First-principles data

crystal, symmetry, functional, result
RhNb2H2, "I4/mmm, #139", PBE, mass per unit volume 9.01 g/cm^3; energy above the convex hull of competing phases -19 meV/atom; cohesive energy Ec 5.18 eV/atom; DOS(EF) 0.23 per eV per atom
ε-Fe3Ge, -, "r2SCAN, from the Fermi surface", average plasma frequency 4.84 eV